DFT results

When Ge on Zn's site in amorphous ZnSnO3 is calculated with HSE06 (remark: this method missed its lab check; a learned potential made the glass; only 2 of 6 sites gave a value), the standard deviation over sites of the vertical level above valence band (charge 0 to +1) is 0.02 eV.
We ran HSE06 on Al-site Ta (TaAl) in a-Al₅₀N₅₀ (remark: this method missed its lab check in oxides; a learned potential made the glass; only 3 of 6 sites gave a value) and found that its standard deviation over sites of the vertical level above valence band (charge -1 to 0) is 0.14 eV.
When Sb on Si's site in amorphous Na2Si2O5 is calculated with HSE06 (remark: this method missed its lab check; a learned potential made the glass; HSE06 spreads holes too much in silica; often inside a band), the standard deviation over sites of the vertical level above valence band (charge 0 to +1) is 0.52 eV.
We ran HSE06 on O-site P (PO) in a-Al₄₀O₆₀ (remark: this method missed its lab check; a learned potential made the glass) and found that its standard deviation over sites of the vertical level above valence band (charge 0 to +1) is 0.16 eV, its standard deviation over sites of the vertical level above valence band (charge 0 to -1) is 0.20 eV and its standard deviation over sites of the vertical level above valence band (charge -1 to 0) is 0.32 eV.
We ran HSE06 on Ga-site S (SGa) in a-Ga₄₀O₆₀ (remark: this method missed its lab check; a learned potential made the glass; often inside a band) and found that its standard deviation over sites of the vertical level above valence band (charge +2 to +3) is 0.30 eV.
When interstitial Ni in amorphous Si4O5N2 is calculated with HSE06 (remark: this method missed its lab check in oxides; a learned potential made the glass; HSE06 spreads holes too much in silica), the standard deviation over sites of the vertical level above valence band (charge +2 to +1) is 0.38 eV and the standard deviation over sites of the vertical level above valence band (charge 0 to +1) is 0.90 eV.
We ran HSE06 on interstitial Cl in amorphous SiO2 (remark: this method missed its lab check; a learned potential made the glass; HSE06 spreads holes too much in silica) and found that its standard deviation over sites of the vertical level above valence band (charge +1 to 0) is 0.80 eV, its standard deviation over sites of the vertical level above valence band (charge 0 to -1) is 0.24 eV and its standard deviation over sites of the vertical level above valence band (charge -1 to 0) is 0.08 eV.
We ran HSE06 on Al-site Sb (SbAl) in a-Al₂₀La₂₀O₆₀ (remark: this method missed its lab check; a learned potential made the glass) and found that its standard deviation over sites of the vertical level above valence band (charge +2 to +1) is 0.25 eV, its standard deviation over sites of the vertical level above valence band (charge +1 to +2) is 0.42 eV, its standard deviation over sites of the vertical level above valence band (charge +1 to 0) is 0.30 eV, its standard deviation over sites of the vertical level above valence band (charge 0 to +1) is 0.20 eV and its standard deviation over sites of the vertical level above valence band (charge -1 to 0) is 0.50 eV.
When Hf-site Cr (CrHf) in a-Hf₃₃.₃₃O₆₆.₆₇ is calculated with HSE06 (remark: this method missed its lab check; a learned potential made the glass), the standard deviation over sites of the vertical level above valence band (charge +2 to +1) is 0.67 eV, the standard deviation over sites of the vertical level above valence band (charge +1 to 0) is 0.36 eV, the standard deviation over sites of the vertical level above valence band (charge 0 to -1) is 0.70 eV, the standard deviation over sites of the vertical level above valence band (charge -1 to 0) is 0.17 eV, the standard deviation over sites of the vertical level above valence band (charge -1 to -2) is 0.36 eV and the standard deviation over sites of the vertical level above valence band (charge -2 to -1) is 0.35 eV.
When Zr on Hf's site in amorphous La2Hf2O7 is calculated with HSE06 (remark: this method missed its lab check; a learned potential made the glass), the standard deviation over sites of the vertical level above valence band (charge -1 to 0) is 0.23 eV.
When interstitial N in amorphous Si2N2O is calculated with HSE06 (remark: this method missed its lab check in oxides; a learned potential made the glass; only 2 of 6 sites gave a value), the standard deviation over sites of the vertical level above valence band (charge -1 to 0) is 0.42 eV.
We ran HSE06 on Au at an interstitial site (Auᵢ) in a-La₄₀O₆₀ (remark: this method missed its lab check; a learned potential made the glass) and found that its standard deviation over sites of the vertical level above valence band (charge +3 to +2) is 0.20 eV, its standard deviation over sites of the vertical level above valence band (charge +2 to +1) is 0.83 eV, its standard deviation over sites of the vertical level above valence band (charge 0 to +1) is 0.60 eV, its standard deviation over sites of the vertical level above valence band (charge 0 to -1) is 0.44 eV and its standard deviation over sites of the vertical level above valence band (charge -1 to 0) is 0.30 eV.